DFT results

cobalt rhodium silicide CoRhSi₄ [P4/mmm]
functional: MS-B86bl
mean atomic volume: 13.7 Å³ per atom